Computed values

compound  symmetry  method  remark  electron effective mass [electron masses]
CoMgF6  R-3  r2SCAN+U  -  47.00
GaBa2SiP  P2_1/m  r2SCAN+rVV10  -  0.46
VBeNaO4  I-4  r²SCAN  -  5.10
Cr3Ag8O12I2  P6_3/m  r²SCAN  -  5.30
TlCd2PaO6  R3  r²SCAN  -  0.55
LiSn3BiTe5  R3m  LAK  -  0.26
C18H22MgO14  P-1  r2SCAN+rVV10  -  2.80
Be3HgMgZnTe6  Cm  HSEsol  -  0.47
RbTlPbF6  P312  r²SCAN  -  7.70
K2TeBr4I2  C2/m  v2-sregTM  -  0.61
MnTe6O13  R-3  r2SCAN+U  -  3.90
PuCs2B2O7  C2/c  r²SCAN  -  21.00
1T-Gd2CCl2  -  r2SCAN+rVV10  -  0.57
CrNa3F6  P-31c  r²SCAN  doubtful  7.61
SbNi2GaO6  R3  PBEsol  doubtful: the gap is so narrow that the bands may be inverted  0.28
Rb2ScInI2Br4  P-1  r²SCAN  doubtful  1.18